| Compound | Space group | Case | Method | Remark | Result |
|---|---|---|---|---|---|
| C13H14F2N6O2 | P-1 | - | r2SCAN+rVV10 shifted to the HSE06 gap | - | energy at which direct absorption first reaches 1 per micrometre 5.36 eV; computed absorption onset energy minus bandgap 0.02 eV; energy at which direct absorption first reaches 10 per micrometre 5.42 eV; direct optical absorption coefficient α at λ = 589 nm 0.00 per μm; ideal solar cell efficiency η (thickness L = 0.5 μm, direct absorption) 0.0 % |
| TeSe$_2$ | C2/m | - | rVV10 | - | lowest optical-branch frequency at the BZ center (negative for an imaginary mode) -73.95 cm-1 |
| terbium cobalt gallium sulfide (Tb$_3$CoGaS$_7$) | P6$_3$ | - | r2SCAN | 4f levels left out | energy above the hull (EAH) 24 meV atom⁻¹; density 5.59 g cm⁻³; total magnetic moment without the 4f contribution 0.00 μB per formula unit |
| CuTeSe$_3$ | P-1 | - | r2SCAN+rVV10 | - | number of 4p electrons per selenium atom in filled states 4.4; centroid of the occupied Se 4p PDOS (E$_F$ = 0) -3.31 eV |
| silver bismuth chloride (AgBi$_2$Cl$_8$) | P-1 | - | r2SCAN+rVV10 | - | absolute value of the spin moment μ$_S$ at the Ag site (SOC included) 0.36 μ_B |
| Li$_2$CN$_2$ | I4/mmm | conduction electrons | r2SCAN with spin–orbit coupling | - | thermoelectric power at 300 K and a carrier density of 1e+18 cm⁻³ -483 μV/K; thermoelectric power at 300 K and a carrier density of 1e+19 cm⁻³ -288 μV/K; thermoelectric power at 300 K and a carrier density of 1e+20 cm⁻³ -119 μV/K; thermoelectric power at 300 K and a carrier density of 1e+21 cm⁻³ -37 μV/K |
| Sr$_2$GeO$_4$ | I4/mmm | - | r2SCAN | - | formation enthalpy -2.67 eV atom⁻¹ |
| intermetallic ZrPd$_4$Au$_3$ | I4/mmm | - | r2SCAN | - | formation enthalpy -0.47 eV atom⁻¹ |
| UCoSiC | P4/nmm | - | r2SCAN | - | uranium 6d density of states at the Fermi energy per eV per uranium atom 0.028; uranium 5f density of states at the Fermi energy per eV per uranium atom 0.34; cobalt 3d density of states at the Fermi energy per eV per cobalt atom 0.056; silicon 3p density of states at the Fermi energy per eV per silicon atom 0.013; carbon 2p density of states at the Fermi energy per eV per carbon atom 0.016 |
| intermetallic CaPdIn | P-62m | - | r2SCAN | - | unscreened Drude plasma energy 4.54 eV; minimum unscreened ħω_p over polarizations 4.48 eV; position of the lowest plasmon resonance 10.75 eV; Q$_{LSP}$ (−ε′/ε″) at 633 nm 1.1; opaque-surface solar absorptance α$_{sol}$ 33 %; VLT (10 nm film) 43 % |
| copper cadmium gallium sulfide (CuCdGaS$_3$) | Cm | S-site P (P$_{\mathrm{S}}$) | the study of a defect (r2SCAN, along one configuration coordinate) | - | FWHM of the defect emission band at 300 K 0.20 eV |
| intermetallic Zr$_2$Cu$_5$Zn$_5$ | Pmmm | - | r2SCAN | - | number of 4d electrons per zirconium atom in filled states 3.5; centroid of the occupied Zr 4d PDOS (E$_F$ = 0) -1.97 eV; number of 3d electrons per copper atom in filled states 9.7; centroid of the occupied Cu 3d PDOS (E$_F$ = 0) -3.46 eV; number of 3d electrons per zinc atom in filled states 10; centroid of the occupied Zn 3d PDOS (E$_F$ = 0) -7.57 eV |
| intermetallic ZrNi$_5$Pt$_6$ | Cmmm | - | r2SCAN | - | closest Ni–Pt contact distance 2.58 Å; smallest nickel–nickel separation d$_{min}$ 2.64 Å; closest Zr–Pt contact distance 2.72 Å |
| intermetallic Rb$_2$LiBi | Cmcm | -2% biaxial strain in the (001) plane | vdW-DF-C09 | - | mean atomic volume 38.8 Å^3/atom |
| bismuth chromium iridium oxide (BiCrIrO$_6$) | P4$_2$nm | - | r2SCAN+U | - | stiffness coefficient c$_{11}$ 221 GPa; stiffness coefficient c$_{12}$ 166 GPa; stiffness coefficient c$_{13}$ 130 GPa; stiffness coefficient c$_{33}$ 422 GPa; stiffness coefficient c$_{44}$ 84.2 GPa; stiffness coefficient c$_{66}$ 193 GPa |
| potassium zirconium telluride (K$_4$ZrTe$_4$) | P2$_1$/c | temperature: 300 | Boltzmann equation in r2SCAN | - | mean phonon Γ/ω (r2SCAN, 300 K) 12.4 % |